Calculated properties

formula; symmetry; case; theory; result
MnRuBiP₃; Pm; -; v2-sregTM; density of states within about 0.4 eV of the Fermi level 0.471 states/eV per atom
Ga₂NP; R3m; -; PET-MAD-S 1.6 (machine-learned potential); volume 15.6 Å³ per atom
post-perovskite NaZnF₃; Cmcm; temperature: 300 K; r2SCAN; "frequency below which heat is carried in 100 nm grains (50%) 90 cm-1; frequency below which heat is carried in 100 nm grains (90%) 290 cm-1"
Ti3CrCo6Si2; P3m1; double counting: fixed, bands: pbesol, kelvin: 600; PBEsol+DMFT at 600 K with a fixed double counting, paramagnetic; "paramagnet's gap by DMFT 0.0 eV; lasting local moment by DMFT 3.16 μB; instantaneous local moment by DMFT 3.5 μB"
CuBO₂; I4̄2d; -; r2SCAN; "energy above hull 232 meV/atom; cohesive energy 5.54 eV/atom; density 5.51 g/cm³"
Na₂BaHgF₈; P2/m; -; r2SCAN; "energy above hull 60 meV/atom; cohesive energy 3.41 eV/atom; density 4.82 g/cm³; formation energy with spin-orbit coupling -2.444 eV/atom"
Mn3Ni5; Cmmm; -; r2SCAN; "rms displacement at 298 K (Mn, a) 0.066 Å; rms displacement at 298 K (Mn, b) 0.065 Å; rms displacement at 298 K (Mn, c) 0.067 Å; rms displacement at 298 K (Ni, a) 0.066 Å; rms displacement at 298 K (Ni, b) 0.067 Å; rms displacement at 298 K (Ni, c) 0.067 Å"
BiCrS₂; R3̄m; -; r2SCAN; "electrons per atom (filled shells, S 3p) 4.7; band centre from the Fermi level (filled shells, S 3p) -3.63 eV"
Sr₅P₄; Cmce; -; r2SCAN+rVV10; distance to the next valence band 0.33 eV
LaAu₃In₄ (1 1 2) surface; P4/mmm; top layer Au, then 2 In; r2SCAN; tensile surface stress averaged over directions 1.3 N/m
CuNi(SO₄)₂; P2₁/c; -; r2SCAN+U shifted to the HSE06 gap; "refractive index at long wavelengths 1.73; electronic permittivity 2.99; refractive index at 589 nm 1.76; birefringence at long wavelengths 0.082; birefringence at 589 nm 0.102; Abbe number 32"
CeIn₃Cl₆; P2₁/c; -; r2SCAN+U; magnetisation 0.036 T